We ran r²SCAN+rVV10 with HSE06 band edges on the point defect In_Se in In2TeSe4 [I4/m] (in the growth that favours it most) and found that its defect formation energy ΔHD,q (q = +3, EF = EV) is 0.45 eV, its defect formation energy ΔHD,q (q = +2, EF = EV) is 1.09 eV and its defect formation energy ΔHD,q (q = +1, EF = EV) is 1.81 eV.
We ran r²SCAN with HSE06 band edges on Zr on La's site in La4Si2O7Se3 [I41/amd] (site 16h at 0 0.01 0.33, in the growth that favours it most) and found that its defect formation energy ΔHD,q (q = 0, EF = EV) is 2.27 eV, its defect formation energy ΔHD,q (q = -1, EF = EV) is 4.86 eV, its defect formation energy ΔHD,q (q = -2, EF = EV) is 7.95 eV and its defect formation energy ΔHD,q (q = -3, EF = EV) is 11.56 eV.
When Ga vacancy in Ga2Te5 [Cc] (site 4a at 0.0 0.39 0.66, in the growth that favours it most) is calculated with r²SCAN+rVV10 with HSE06 band edges, the defect formation energy ΔHD,q (q = -1, EF = EV) is 1.56 eV.
We ran r²SCAN with HSE06 band edges on the point defect N_O in Cd3SiO5 [P4/nmm] (site 8i at 0.25 0.56 0.3, in the growth that favours it most) and found that its defect formation energy ΔHD,q (q = 0, EF = EV) is 3.45 eV and its defect formation energy ΔHD,q (q = -1, EF = EV) is 5.01 eV.
We ran r²SCAN+rVV10 with HSE06 band edges on the point defect F_S in MgCd2Se2S [Cmc21] (in the growth that favours it most) (remark: further charges may be stable) and found that its defect formation energy ΔHD,q (q = +1, EF = EV) is -0.41 eV and its defect formation energy ΔHD,q (q = -1, EF = EV) is 3.54 eV.
We ran r²SCAN with HSE06 band edges on the point defect Zn_Li in CsLiCN2 [P2/c] (in the growth that favours it most) and found that its defect formation energy ΔHD,q (q = +1, EF = EV) is -1.00 eV and its defect formation energy ΔHD,q (q = -1, EF = EV) is 5.50 eV.
When the point defect H_i in DyMoO4Cl [C2/m] (in the growth that favours it most) is calculated with r²SCAN with HSE06 band edges, the defect formation energy ΔHD,q (q = +1, EF = EV) is -1.22 eV, the defect formation energy ΔHD,q (q = 0, EF = EV) is 1.48 eV and the defect formation energy ΔHD,q (q = -1, EF = EV) is 4.95 eV.
We ran r²SCAN with HSE06 band edges on the point defect Si_Al in ordered Ga0.25Al1.75O3 [R-3] (site 6c at 0 0 0.35, in the growth that favours it most) (remark: further charges may be stable) and found that its defect formation energy ΔHD,q (q = +1, EF = EV) is -2.78 eV and its defect formation energy ΔHD,q (q = -1, EF = EV) is 11.01 eV.
When the point defect Cu_i in MoO3 [Pna21] (in the growth that favours it most) is calculated with r²SCAN with HSE06 band edges (remark: further charges may be stable), the defect formation energy ΔHD,q (q = +3, EF = EV) is -5.24 eV, the defect formation energy ΔHD,q (q = +2, EF = EV) is -3.84 eV and the defect formation energy ΔHD,q (q = +1, EF = EV) is -1.45 eV.
We ran r²SCAN with HSE06 band edges on the point defect N_O in SnTe3O8 [Ia-3] (site 16c at 0.17 0.17 0.17, in the growth that favours it most) and found that its defect formation energy ΔHD,q (q = +3, EF = EV) is -1.13 eV, its defect formation energy ΔHD,q (q = +2, EF = EV) is 0.40 eV, its defect formation energy ΔHD,q (q = 0, EF = EV) is 3.78 eV and its defect formation energy ΔHD,q (q = -1, EF = EV) is 5.30 eV.
We ran r²SCAN with HSE06 band edges on the point defect H_i in half-Heusler TiCoSb [F-43m] (in the growth that favours it most) and found that its defect formation energy ΔHD,q (q = +1, EF = EV) is 0.61 eV, its defect formation energy ΔHD,q (q = 0, EF = EV) is 1.99 eV and its defect formation energy ΔHD,q (q = -1, EF = EV) is 3.38 eV.
When Pb vacancy in PbZrO4 [I41/a] (in equilibrium with the phases into which the crystal would decompose) is calculated with r²SCAN with HSE06 band edges, the defect formation energy ΔHD,q (q = +4, EF = EV) is -2.42 eV, the defect formation energy ΔHD,q (q = +3, EF = EV) is -0.65 eV, the defect formation energy ΔHD,q (q = +1, EF = EV) is 1.73 eV, the defect formation energy ΔHD,q (q = 0, EF = EV) is 3.51 eV, the defect formation energy ΔHD,q (q = -1, EF = EV) is 5.35 eV and the defect formation energy ΔHD,q (q = -4, EF = EV) is 11.03 eV.
We ran r²SCAN with HSE06 band edges on the point defect V_Mg in YMgInS4 [Imma] (in the growth that favours it most) (remark: further charges may be stable) and found that its defect formation energy ΔHD,q (q = +4, EF = EV) is 0.59 eV, its defect formation energy ΔHD,q (q = +3, EF = EV) is 0.68 eV, its defect formation energy ΔHD,q (q = +2, EF = EV) is 0.70 eV, its defect formation energy ΔHD,q (q = 0, EF = EV) is 1.95 eV and its defect formation energy ΔHD,q (q = -2, EF = EV) is 4.53 eV.
We ran r²SCAN with HSE06 band edges on the point defect La_Ca in CaCuSF [P4/nmm] (in the growth that favours it most) (remark: further charges may be stable) and found that its defect formation energy ΔHD,q (q = +1, EF = EV) is -0.41 eV and its defect formation energy ΔHD,q (q = -1, EF = EV) is 5.40 eV.
We ran r²SCAN with HSE06 band edges on the point defect Mo_Sb in SbO2F [Cc] (in equilibrium with the phases into which the crystal would decompose) (remark: further charges may be stable) and found that its defect formation energy ΔHD,q (q = +1, EF = EV) is -2.31 eV.
When the point defect As_Sb in Li2Ba2SbAs [P-6m2] (in the growth that favours it most) is calculated with r²SCAN+rVV10 with HSE06 band edges (remark: Its formation energy is below zero at every Fermi level, so either the crystal takes up this defect in bulk, or a competing phase that would limit it isn't listed), the defect formation energy ΔHD,q (q = 0, EF = EV) is -0.24 eV, the defect formation energy ΔHD,q (q = -1, EF = EV) is 1.38 eV and the defect formation energy ΔHD,q (q = -2, EF = EV) is 3.40 eV.
When the point defect H_i in KCu4AsS4 [P21] (in the growth that favours it most) is calculated with r²SCAN with HSE06 band edges, the defect formation energy ΔHD,q (q = +1, EF = EV) is 0.49 eV, the defect formation energy ΔHD,q (q = 0, EF = EV) is 1.71 eV and the defect formation energy ΔHD,q (q = -1, EF = EV) is 2.73 eV.
We ran r²SCAN with HSE06 band edges on the point defect K_Ba in Ba2CaC6O6N6 [R-3] (in equilibrium with the phases into which the crystal would decompose) (remark: further charges may be stable) and found that its defect formation energy ΔHD,q (q = 0, EF = EV) is 2.44 eV and its defect formation energy ΔHD,q (q = -1, EF = EV) is 3.85 eV.
We ran r²SCAN with HSE06 band edges on the point defect Sr_i in PbFCl-type SrClF (in the growth that favours it most) (remark: further charges may be stable) and found that its defect formation energy ΔHD,q (q = +2, EF = EV) is -5.74 eV, its defect formation energy ΔHD,q (q = +1, EF = EV) is 0.01 eV and its defect formation energy ΔHD,q (q = 0, EF = EV) is 6.61 eV.
When Br on O's site in NdBi2O4Br [P4/mmm] (in the growth that favours it most) is calculated with r²SCAN with HSE06 band edges (remark: further charges may be stable), the defect formation energy ΔHD,q (q = +1, EF = EV) is 0.73 eV and the defect formation energy ΔHD,q (q = 0, EF = EV) is 2.87 eV.
We ran r²SCAN with HSE06 band edges on the point defect V_Se in ordered BeTe0.5Se0.5 [I-42d] (in the growth that favours it most) and found that its defect formation energy ΔHD,q (q = +2, EF = EV) is 0.54 eV, its defect formation energy ΔHD,q (q = +1, EF = EV) is 1.89 eV, its defect formation energy ΔHD,q (q = 0, EF = EV) is 3.33 eV, its defect formation energy ΔHD,q (q = -1, EF = EV) is 6.02 eV, its defect formation energy ΔHD,q (q = -2, EF = EV) is 8.42 eV and its defect formation energy ΔHD,q (q = -3, EF = EV) is 11.87 eV.
When interstitial O in Sr4Nb2O9 [P63/m] (in the growth that favours it most) is calculated with r²SCAN with HSE06 band edges (remark: further charges may be stable), the defect formation energy ΔHD,q (q = 0, EF = EV) is 1.22 eV, the defect formation energy ΔHD,q (q = -1, EF = EV) is 3.62 eV and the defect formation energy ΔHD,q (q = -2, EF = EV) is 6.32 eV.
When H vacancy in C22H34Cu2I2O4S4 [C2/m] (site 8j at 0.19 0.2 0.02, in equilibrium with the phases into which the crystal would decompose) is calculated with r²SCAN+rVV10 with HSE06 band edges, the defect formation energy ΔHD,q (q = 0, EF = EV) is 1.54 eV and the defect formation energy ΔHD,q (q = -1, EF = EV) is 4.78 eV.
We ran r²SCAN with HSE06 band edges on Li on Ca's site in Ca2LaNbO6 [Pc] (site 2a at 0.23 0.25 0.75, in the growth that favours it most) (remark: further charges may be stable) and found that its defect formation energy ΔHD,q (q = -1, EF = EV) is 2.59 eV.
When the point defect Mg_Al in Al2Ge2O7 [C2/c] (in the growth that favours it most) is calculated with r²SCAN with HSE06 band edges, the defect formation energy ΔHD,q (q = +3, EF = EV) is 0.23 eV, the defect formation energy ΔHD,q (q = 0, EF = EV) is 2.30 eV and the defect formation energy ΔHD,q (q = -1, EF = EV) is 3.66 eV.
When the point defect Sb_Se in BaSe2 [C2/c] (in the growth that favours it most) is calculated with r²SCAN+rVV10 with HSE06 band edges, the defect formation energy ΔHD,q (q = +1, EF = EV) is 1.51 eV and the defect formation energy ΔHD,q (q = -1, EF = EV) is 2.98 eV.
We ran r²SCAN+rVV10 with HSE06 band edges on Mg on Al's site in CuCdAlTe3 [Cm] (in the growth that favours it most) (remark: further charges may be stable) and found that its defect formation energy ΔHD,q (q = -1, EF = EV) is 0.64 eV.
We ran r²SCAN+rVV10 with HSE06 band edges on interstitial H in InGaS3 [Cmc21] (in the growth that favours it most) and found that its defect formation energy ΔHD,q (q = +1, EF = EV) is -0.55 eV and its defect formation energy ΔHD,q (q = -1, EF = EV) is 4.29 eV.
We ran r²SCAN with HSE06 band edges on the point defect P_i in MgCuP [Pnma] (in the growth that favours it most) and found that its defect formation energy ΔHD,q (q = +1, EF = EV) is 3.48 eV, its defect formation energy ΔHD,q (q = 0, EF = EV) is 3.31 eV and its defect formation energy ΔHD,q (q = -1, EF = EV) is 3.32 eV.
When Ta on Y's site in T-YTaO4 [I41/a] (in the growth that favours it most) is calculated with r²SCAN with HSE06 band edges (remark: further charges may be stable), the defect formation energy ΔHD,q (q = +2, EF = EV) is -6.77 eV, the defect formation energy ΔHD,q (q = +1, EF = EV) is -2.68 eV and the defect formation energy ΔHD,q (q = 0, EF = EV) is 2.37 eV.
We ran r²SCAN with HSE06 band edges on O vacancy in IrP3O9 [P-1] (site 2i at 0.33 0.88 0.07, in the growth that favours it most) (remark: further charges may be stable) and found that its defect formation energy ΔHD,q (q = 0, EF = EV) is 1.05 eV, its defect formation energy ΔHD,q (q = -1, EF = EV) is 4.16 eV and its defect formation energy ΔHD,q (q = -2, EF = EV) is 8.41 eV.
We ran r²SCAN with HSE06 band edges on As on Si's site in K2NiF4-type Ca2SiO4 [I4/mmm] (in the growth that favours it most) and found that its defect formation energy ΔHD,q (q = +1, EF = EV) is -1.82 eV, its defect formation energy ΔHD,q (q = 0, EF = EV) is 2.45 eV and its defect formation energy ΔHD,q (q = -1, EF = EV) is 6.30 eV.